Simulation summary

CrN2W [Amm2] by HSE06 -> smallest principal electron effective mass 0.027 m0, electron effective mass along the heaviest direction 4.5 m0, density of states effective mass for electrons 0.37 m0, conduction band effective density of states Nc at room temperature 5.6e+18 per cm³, mh* 0.054 m0, smallest principal hole effective mass 0.019 m0
As3Cd2SbSn2 [C2] by HSE06 + spin-orbit coupling -> smallest principal electron effective mass 0.019 m0, electron effective mass along the heaviest direction 0.025 m0, density of states effective mass for electrons 0.016 m0, conduction band effective density of states Nc at room temperature 5e+16 per cm³, mh* 0.32 m0, smallest principal hole effective mass 0.20 m0